| Crystal | Space group | Theory | Principal component of the electric field gradient at the lanthanum site [×10²¹ V/m²] | Asymmetry parameter η of the La EFG tensor | Absolute value of the nuclear quadrupole coupling constant of lanthanum [MHz] | Highest La NQR frequency [MHz] | Principal component of the electric field gradient at the aluminum site [×10²¹ V/m²] | Asymmetry parameter η of the Al EFG tensor |
|---|---|---|---|---|---|---|---|---|
| LaGa₄Al | Cmcm | r2SCAN | 3.07 | 0.37 | 15.3 | 3.23 | -0.78 | 0.41 |